Formula	Space group	Functional	Theoretical band gap [eV]
C8H5ClN4	P-1	hybrid DFT (HSE06)	3.9
orthorhombic BaNiUS3	No. 63	hybrid DFT (HSE06)	1.0